Simulation summary

Q: What does r2SCAN+rVV10 give for tetragonal Sn(101)/TaN(11-20) (P-62m)?
A: The minimum distance across the interface d_min is 2.18 angstrom.

Q: What does r2SCAN+rVV10 give for Pm-3m LuMg(100) on Pnma LaBO3(100), fit 2?
A: The minimum distance across the interface d_min is 2.12 angstrom and the interface dipole is 1.18 eV.

Q: What does r2SCAN+rVV10 give for hexagonal ThNi2(0001)/trigonal Mg3Sb2(10-11)?
A: The minimum distance across the interface d_min is 2.44 angstrom and the interface dipole is 1.58 eV.

Q: What does r2SCAN+rVV10 give for cubic LuMg(100)/cubic SrS(100)?
A: The minimum distance across the interface d_min is 2.70 angstrom and the interface dipole is 1.32 eV.

Task: estimate the r2SCAN+rVV10 result for hexagonal LaZn5(10-10)/rhombohedral NaErS2(10-14).
Answer: minimum distance across the interface d_min 2.33 angstrom and interface dipole 0.730 eV

Q: What does r2SCAN+rVV10 give for Fm-3m Pt(110) on Pnnm RuSb2(110), fit 2?
A: The minimum distance across the interface d_min is 2.49 angstrom and the interface dipole is 0.940 eV.

Q: What does r2SCAN+rVV10 give for Pm-3m Ca3BiN(110) on F-43m BAs(110)?
A: The minimum distance across the interface d_min is 2.99 angstrom.

Task: estimate the r2SCAN+rVV10 result for tetragonal TiH2(101)/hexagonal AlN(0001)A, fit 2.
Answer: minimum distance across the interface d_min 1.74 angstrom and interface dipole -0.190 eV

Task: estimate the r2SCAN+rVV10 result for orthorhombic Nb3B4(101)/rhombohedral InSe(0001).
Answer: minimum distance across the interface d_min 2.13 angstrom and interface dipole -1.06 eV

Task: estimate the r2SCAN+rVV10 result for tetragonal InGaAs2(001) [zincblende (100)]/cubic CdS(100), fit 2.
Answer: closest atomic contact across the interface 2.57 angstrom

Q: What does r2SCAN+rVV10 give for cubic CoGa(110)/hexagonal CdSe(11-20)?
A: The minimum distance across the interface d_min is 2.44 angstrom and the interface dipole is 0.46 eV.

Task: estimate the r2SCAN+rVV10 result for monoclinic MoO2(010)/TiO2(101) (P4_2/mnm), fit 2.
Answer: minimum distance across the interface d_min 1.84 angstrom and interface dipole 1.18 eV